DFT results

Compound, Symmetry, Theory, Remark, Result
BiScO4, P2/c, DFT (r2SCAN), -, density 6.97 g/cm³; energy above competing phases 23 meV/atom; cohesive energy 5.08 eV/atom
melt-quenched amorphous 65.8SiO2·25.5La2O3·8.7Al2O3, -, a learned potential, -, density 4.064 g/cm³; number density 68.590 atoms/nm³; mean coordination of the cations 5.251
a-Co59Sc6B35, -, DFT (r2SCAN), a learned potential made the glass, density 7.26 g/cm³
trigonal TmPt9Sb2, "P-3m1, No. 164", DFT (r2SCAN), -, density 18.03 g/cm³; energy above competing phases 98 meV/atom; states at Fermi level 0.32 per eV per atom
cubic Sc3MgRu4, "Im-3m, No. 229", DFT (r2SCAN), -, density 7.34 g/cm³; energy above competing phases 96 meV/atom; cohesive energy 5.22 eV/atom; states at Fermi level 0.97 per eV per atom
melt-quenched amorphous In20Te80 (at.%), -, r2SCAN+rVV10, a learned potential made the glass, density 5.731 g/cm³; mean coordination 2.87; mean bond length 2.859 Å; formation energy -0.104 eV/atom
monoclinic AgGa2O2(AsO4), "C2/c, No. 15", DFT (r2SCAN), -, density 5.20 g/cm³
CePd2Al2, P4/nmm, DFT (r2SCAN), -, density 7.01 g/cm³
amorphous As18Ge16P7Se59, -, r2SCAN+rVV10, a learned potential made the glass, density 4.15 g/cm³
melt-quenched amorphous Cu63Ti14Ni7N16, -, DFT (r2SCAN), a learned potential made the glass, density 7.531 g/cm³; formation energy -0.262 eV/atom
a-Co68B32, -, DFT (r2SCAN), a learned potential made the glass, density 8.026 g/cm³; mean coordination 11.86; mean bond length 2.334 Å; formation energy -0.023 eV/atom
orthorhombic Y3Zn2Ga9, "Immm, No. 71", DFT (r2SCAN), -, density 6.61 g/cm³; cohesive energy 3.42 eV/atom; states at Fermi level 0.228 per eV per atom
triclinic Sc6Ge7Br14Cl18, "P1, No. 1", r2SCAN+rVV10, -, density 3.22 g/cm³; energy above competing phases 17 meV/atom; cohesive energy 3.76 eV/atom
melt-quenched amorphous Ge32Sb27Te41, -, r2SCAN+rVV10, a learned potential made the glass, density 5.66 g/cm³
AuInTe2, I-42d, r2SCAN+rVV10, -, density 7.18 g/cm³; energy above competing phases 41 meV/atom; cohesive energy 3.11 eV/atom
orthorhombic TlRuO4, "Imma, No. 74", DFT (r2SCAN), -, density 7.96 g/cm³; energy above competing phases 111 meV/atom; cohesive energy 4.14 eV/atom
trigonal Tc3CO, "P-3m1, No. 164", DFT (r2SCAN), -, density 9.17 g/cm³; energy above competing phases 20 meV/atom; cohesive energy 6.38 eV/atom; states at Fermi level 0.19 per eV per atom
cubic ordered CdTe0.25S0.75, "P-43m, No. 215", DFT (r2SCAN), -, density 5.06 g/cm³; energy above competing phases 34 meV/atom; cohesive energy 2.64 eV/atom
CuSe6Br2, P-1, DFT (r2SCAN), -, density 4.67 g/cm³; energy above competing phases 14 meV/atom; cohesive energy 2.55 eV/atom
monoclinic Ga2ZrO3, "Pc, No. 7", DFT (r2SCAN), -, density 5.61 g/cm³; energy above competing phases 40 meV/atom; cohesive energy 5.74 eV/atom; states at Fermi level 0.05 per eV per atom
hexagonal TlPb, "P63/mmc, No. 194", DFT (LDA), -, density 12.14 g/cm³; energy above competing phases 7 meV/atom; states at Fermi level 0.51 per eV per atom
La2MnPd3Sb4, P-4m2, DFT (r2SCAN), -, density 8.15 g/cm³
B2 CuBe, -, r2SCAN+rVV10, -, density 6.35 g/cm³; energy above competing phases -1 meV/atom; cohesive energy 4.12 eV/atom; states at Fermi level 0.23 per eV per atom
a-Co63Fe19B18, -, DFT (r2SCAN), a learned potential made the glass, density 8.17 g/cm³